DFT results

At the r2SCAN+D3(BJ) level, Y4Ge2BrCl3 [Cm] shows a volume of 27 Å³ per atom. At the WC level, intermetallic UGa3 [P4/mmm] (remark: not the ground state) shows a net moment of 0.0 μB per atom.